Simulation summary

Calculations on trigonal FeRh3Ga2 in P-3m1, #164 with r2SCAN yield an electrons per atom (filled shells, Ga 4p) of 2.2 and a band centre from the Fermi level (filled shells, Ga 4p) of -4.60 eV.
With r2SCAN+rVV10, we obtain for monoclinic K2GeTeS2 in C2/m, #12 an energy of formation of -1.0 eV/atom.
With mBEEF, we obtain for orthorhombic CuIn3Sb3 in Fmm2, #42 a density of states within about 0.2 eV of the Fermi level of 0.483 states/eV per atom.
Calculations on tetragonal MgZn4S5 in I-4m2, #119 with r2SCAN (remark: without LO-TO splitting) yield a top optical phonon of 411 cm-1.
With r2SCAN, we obtain for FeNi2Pt8 in C2/m a plasma frequency of 3.70 eV, a rms Fermi velocity of 3.05 ×10⁵ m/s, a resistivity times mean free path of 13.4 ×10⁻¹⁶ Ω m², a lowest plasma frequency of 3.44 eV, a highest plasma frequency of 3.85 eV and a resistivity times mean free path along best axis of 11.7 ×10⁻¹⁶ Ω m².
With DD-RSH-CAM, we obtain for interstitial Fe in Dy2O3 in Ia-3 an emission width at 300 K (electron capture at charge +3) of 0.76 eV.
Calculations on monoclinic Na2LaBiSe4 in P2/m, #10 with r2SCAN shifted to the HSE06 gap with spin–orbit coupling yield a theoretical onset above band gap of 0.34 eV, an onset of direct absorption at 10 per μm of 2.35 eV, a direct absorption at 589 nm of 1.4 per μm and an efficiency of an ideal solar cell 0.5 μm thick by direct absorption of 17.3 %.
Calculations on orthorhombic Ba3Ge5 in Cmcm, #63 with r2SCAN yield a shear modulus of 25.2 GPa, a Young's modulus of 62.2 GPa, a Poisson ratio of 0.23, a density of 5.51 g/cm³, a hydrostatic bulk modulus of 38.8 GPa and a universal anisotropy index of 0.10.
Calculations on the AuBr (001) (P42/ncm)/AlAs (100) (F-43m) interface, coincidence cell 2 with r2SCAN+rVV10 yield a work of separation of 0.311 J/m², a shortest distance across of 3.04 Å and an interface dipole of -1.18 eV.
Calculations on Ta2PtTe7 in C2/m with r2SCAN+rVV10 yield a volume of 28 Å³/atom.
Calculations on orthorhombic Y3Pt in Pnma, #62 with PBEsol yield a density of 7.21 g/cm³, an energy above competing phases of -5 meV/atom and a states at Fermi level of 1.09 per eV per atom.
With r2SCAN+U+rVV10, we obtain for monoclinic Cs3Tl3CrBr8 in C2/m, #12 a mean electron mass of 4.40 m_e.
Calculations on N(i) diffusion in ordered ferroelectric HfZrO4 (+3 charge state) with r2SCAN yield a migration barrier (along [1 -1 0]) of 0.94 eV, a upper bound on the migration barrier (within the (0 0 1) plane) of 1.01 eV and a upper bound on the migration barrier (in all three dimensions) of 1.07 eV.
Calculations on cubic Mn3ZnO4 in P-43m, #215 with rigid-ion Morse (force field) (remark: not the ground state) yield a transverse speed of sound in a polycrystal of 2.200 km/s and an elastic Debye temperature of 312.7 K.
Calculations on a silicon substitutional on aluminum (Si(Al)) in defect chalcopyrite CdAl2Te4 (Wyckoff 2b, (x, y, z) = (0, 0, 0.5)) with HSE06 yield a transition level above valence band (+1/0) of 1.84 eV, a transition level below conduction band (+1/0) of 0.74 eV, a transition level above valence band (0/-1) of 1.97 eV and a transition level below conduction band (0/-1) of 0.60 eV.
Calculations on tetragonal Nb2Pt9Al in P4/mmm, #123 with r2SCAN yield a field gradient Vzz (Nb) of 2.05 ×10²¹ V/m², a field gradient's asymmetry (Nb) of 0.00, a quadrupole coupling size (Nb) of 15.9 MHz, a highest NQR line (Nb) of 2.65 MHz, a field gradient Vzz (Al) of 0.26 ×10²¹ V/m² and a field gradient's asymmetry (Al) of 0.00.